Computed values

r²SCAN predicts that monoclinic GdB₃O₆ [P2₁, No. 4] has a formation energy of -2.93 eV per atom.

r²SCAN predicts that AcNiSb [P63/mmc] has a formation energy of -0.91 eV per atom.

r²SCAN predicts that orthorhombic Ba₂YF₇ [Immm, No. 71] has a formation energy of -4.29 eV per atom.

r²SCAN+rVV10 gives tetragonal SrCdSnS₄ [I-4, No. 82] a formation energy of -1.13 eV per atom.